Calculated properties

crystal, symmetry, functional, result
ScTi4N5, #71, r2SCAN, unit-cell volume 196.0 Å³; number of atoms in the cell 20; volume per atom 9.800 Å³
Ca3V2O8, #12, r2SCAN, unit cell volume (26 atoms) 336.2 Å³; volume per atom 12.93 Å³
Sr2AgAs, #166, MACE-MPA-0 (machine-learned potential), "volume of the unit cell (hexagonal axes, Z = 3) 409.5 Å³"
WSSe, P-3m1, PBE+D3(BJ), cell volume V (6 atoms) 111.7 Å³
In2NAs, #156, PBEsol, cell volume (Z = 1) 85.07 Å³
PdTeSe, C2/m, PET-OMat-S (machine-learned potential), cell volume 274.9 Å³; number of atoms in the cell 12
Ga7As4Sb3, #146, SevenNet-l3i5 (machine-learned potential), "conventional cell volume (hexagonal axes, 42 atoms) 1098 Å³"
Cs3Mn3GaAsF9, #21, r2SCAN, cell volume V 1151 Å³; number of atoms in the cell 68
TiTa5Mn6C2, #109, r2SCAN, cell volume V 776.2 Å³; number of atoms in the cell 56; volume per atom 13.86 Å³
Po2Te, #164, r2SCAN, volume of the conventional unit cell 224.3 Å³; number of formula units Z 2
K2CuO3, Cmc21, r2SCAN, unit-cell volume 440.6 Å³; number of formula units Z 4
CsAuS2, Cmcm, HSE06, unit cell volume (Z = 4) 616.7 Å³; volume per atom 38.54 Å³
CsLi2As, #166, vdW-DF2, "conventional cell volume (hexagonal axes, Z = 3) 348.6 Å³"
Sc5Zr2Ta3Os10, #12, r2SCAN, volume of the conventional unit cell 656.8 Å³; number of formula units Z 2
GaAl2Te3, #12, r2SCAN+rVV10, unit-cell volume 749.3 Å³; number of atoms in the cell 24
KCu4AsS4, #4, r2SCAN0, unit cell volume (Z = 2) 393.2 Å³
B2 NiAl, Pm-3m, r2SCAN, conventional cell volume 23.47 Å³; number of atoms in the cell 2
NaAu3Se2, #164, MACE-MPA-0 (machine-learned potential), conventional cell volume (Z = 1) 166.7 Å³
Ni4Cu3In3, P2/m, PBEsol, volume of the unit cell (Z = 1) 147.9 Å³
MnFe4Pt2Ni3, Pm, MACE-MPA-0 (machine-learned potential), unit cell volume (10 atoms) 127.6 Å³
ScFeO3, #167, r2SCAN, volume of the conventional unit cell (hexagonal axes) 321.2 Å³; number of atoms in the cell 30
Mo3Ag, #10, LDA, cell volume V 61.25 Å³; number of formula units Z 1; volume per atom 15.31 Å³
CeSnO4, #141, SevenNet-l3i5 (machine-learned potential), unit cell volume 371.3 Å³; number of atoms in the cell 24
BaPb2Nb2O8, R3m, HSE06, volume of the conventional unit cell (hexagonal axes) 673.6 Å³; number of formula units Z 3
Ca2MgAu2, #71, BEEF-vdW, volume of the conventional unit cell 257.8 Å³; number of atoms in the cell 10
ZrTiPd, I4mm, r2SCAN, cell volume V (6 atoms) 108.1 Å³
InGa3Se3S, #156, PET-OMat-S+D3(BJ) (machine-learned potential), volume of the unit cell (8 atoms) 199.0 Å³
Nb2MoGa2, #127, PBEsol, cell volume (10 atoms) 158.5 Å³; volume per atom 15.85 Å³
Heusler Pd2HfGa, -, r2SCANh, cell volume V 257.9 Å³; number of atoms in the cell 16
TaAs2, #12, PBEsol, conventional cell volume (12 atoms) 211.7 Å³
Sc2IrPt, #225, r2SCAN, volume of the conventional unit cell 274.4 Å³; number of atoms in the cell 16; volume per atom 17.15 Å³
CsAsS3, Immm, HSE06, volume of the conventional unit cell 687.1 Å³; number of atoms in the cell 20